Calculated properties

We ran r2SCAN on orthorhombic B<sub>2</sub>Fe<sub>5</sub>Sc<sub>2</sub>Si (Pbam, No. 55) and found that its unit-cell volume is 227.6 Å³ and its number of formula units Z is 2.

We ran LDA on delta-NTi and found that its unit-cell volume is 73.05 Å³ and its number of formula units Z is 4.